Calculated properties

Formula & Symmetry & Method & Result \\
\hline
AlCuFr$_{2}$F$_{6}$ & C2/m & HSEsol & volume 19 Å³/atom \\
CdZn2SSe2 & Imm2 & MACE-MPA-0 (machine-learned potential) & energy of formation -0.7 eV/atom \\
In$_{2}$Sr$_{5}$ & Ibam & r2SCAN meta-GGA & absorption of a small sphere in water (400 to 700 nm) 29 μm²/μm³; absorption of a small sphere in water (700 to 1350 nm) 5.4 μm²/μm³ \\
Fe$_{5}$Zr$_{2}$B$_{4}$ & Fmmm & r2SCAN meta-GGA & elastic constant (C11) 379 GPa; elastic constant (C12) 132 GPa; elastic constant (C13) 115 GPa; elastic constant (C22) 202 GPa; elastic constant (C23) 179 GPa; elastic constant (C33) 299 GPa \\